Q: What does r2SCAN give for Os₈Ta₁₂C₁₁ (space group P3̄, #147)?
A: The net magnetization is 0.00 μB per atom.

Task: estimate the r2SCAN + SOC result for Fe₉Ta₂La (space group R3̄m, #166).
Answer: magnetic anisotropy constant K 1.52 MJ/m³, magnetic anisotropy energy (MAE) 0.18 meV per magnetic atom, anisotropy field 3.0 T, hardness parameter κ 1.09, BH_max limit 321 kJ/m³ and magnetization due to electron spin 1.27 T

Q: What does r2SCAN+rVV10 with HSE06 band edges give for Se on S's site in BiS2 (space group C2/m) (site 4i at 0.46 0 0.05, in the growth that favours it most) (remark: further charges may be stable)?
A: The E_form at the VBM (q = +2) is -0.34 eV, the E_form at the VBM (q = 0) is 0.01 eV and the E_form at the VBM (q = -2) is 2.79 eV.

Task: estimate the r2SCAN result for Sr2CmSbO6 (space group P21/c).
Answer: per-atom electron population of the occupied Sb(5p) states 1.1, normalized first moment of the occupied Sb 5p projected density of states about the VBM -5.11 eV, per-atom electron population of the occupied O(2p) states 5.1 and normalized first moment of the occupied O 2p projected density of states about the VBM -2.82 eV

Task: estimate the r2SCANh result for C15 Mo₂Zr (space group Fd3̄m, #227).
Answer: net magnetization 0.04 μB per atom

Task: estimate the r2SCAN+rVV10 result for silicon carbide (110) (F4̄3m) grown on magnesium fluoride (110).
Answer: separation work 1.15 J m⁻², minimum atom–atom distance between film and substrate 1.65 angstrom and interfacial dipole 0.896 eV

Task: estimate the r2SCAN result for AgNa₃Br₄ (space group Pm3̄m, #221).
Answer: Eg (r2SCAN, no SOC) 1.92 eV

Q: What does r2SCAN give for a slab cut parallel to the (101̄0) plane of Cu₃Ca₂ (~11 Å thick) (remark: doubtful)?
A: The near-Fermi-level density of states (DOS, window half-width ≈ 0.2 eV) is 0.593 states/eV per atom.

Q: What does r2SCAN give for Sn₄RuMn (space group I422, #97)?
A: The relative gain in the moments on expanding the lattice by 1% in volume is 1.02 %.

Task: estimate the HSE06 result for a GaV₂Ti₂S₈(110) slab (space group Imm2, #44) (d_slab = 9.7 Å).
Answer: net magnetization 0.38 μB per atom

Task: estimate the r2SCAN result for an α-ZrBa₂F₈(011) slab (F termination above Ba, F, F and 2 F).
Answer: occupied surface-state level above the bulk VBM 0.14 eV and direction-averaged surface stress (tensile positive) -0.1 N/m

Q: What does r2SCAN+rVV10 give for TcPb₂Br₈ (space group C2/m, #12)?
A: The net magnetization is 0.00 μB per atom.

Q: What does r2SCAN give for CaIn₂O₄ (calcium indium oxide) (space group Pnma, #62)?
A: The V/N is 12.6 A^3/atom.

Task: estimate the r2SCAN result for AgAu6Sb (space group Fmmm).
Answer: plasma energy ħω_p 5.97 eV, root-mean-square Fermi velocity 10.0 ×10⁵ m/s, product of electrical resistivity ρ and carrier mean free path λ 14.3 ×10⁻¹⁶ Ω m², ħω_p,min 5.36 eV, largest principal plasma frequency 6.39 eV and resistivity–mean free path product along the best axis 12.0 ×10⁻¹⁶ Ω m²

Task: estimate the optPBE-vdW result for CoFeSc₄ (space group P4/mmm, #123).
Answer: net magnetization 0.11 μB per atom

Task: estimate the r2SCAN+rVV10 result for Sn2Se3S (space group Pmn21).
Answer: average QTAIM charge of Sn 1.45 e, average QTAIM charge of Se -0.68 e and average QTAIM charge of S -0.85 e

Task: estimate the r2SCAN+U+rVV10 result for MoRbH₂Cl₈ (space group P1̄, #2).
Answer: ΔHf -1.02 eV/atom

Q: What does mBJ give for AlInCu₂O₄ (space group P2/m, #10) (at 4.5 GPa)?
A: The computed band gap Eg is 1.42 eV.

Q: What does r2SCAN+rVV10 give for PdCsTe (space group C2/m, #12) (temp. 300 K)?
A: The median mean free path of heat-carrying phonons is 9.4 nm, the median vg (heat carriers) is 1.5 km s⁻¹ and the median phonon lifetime (heat-carrying modes) is 6.0 ps.

Task: estimate the r2SCAN result for ZnSe₂O₅ (zinc diselenite) (space group Pbcn, #60).
Answer: C44 29.0 GPa, C55 42.4 GPa and C66 31.7 GPa

Q: What does HSE06 with spin-orbit coupling, on the junction's k-mesh give for chalcopyrite-type zinc germanium diphosphide?
A: The computed Eg of the junction material (with SOC) is 1.86 eV.

Q: What does r2SCAN give for RuSe₂ (ruthenium diselenide) (space group Pa3̄, #205) (temp. 600 K)?
A: The median mean free path of heat-carrying phonons is 26 nm, the median vg (heat carriers) is 2.9 km s⁻¹ and the median phonon lifetime (heat-carrying modes) is 9.5 ps.

Q: What does r2SCAN+rVV10 give for NiIr₄Ru₄ (space group I4/mmm, #139)?
A: The V/N is 13.4 A^3/atom.

Q: What does r2SCAN+rVV10 give for IrNaSe₂ (space group P6₃/mmc, #194)?
A: The modulus of rigidity (G) is 28 GPa and the elastic modulus is 73 GPa.